First-principles data

r2SCAN+rVV10 predicts that a (21-30)-oriented wurtzite indium phosphide surface (InP termination above InP) has a half the trace of the surface stress tensor (tensile positive) of 0.3 N/m.